Q: What does r2SCAN, by a search for non-collinear orders give for CdMnS₂ in P3m1?
A: The net magnetic moment (non-collinear calculation) is 0.00 μB per formula unit.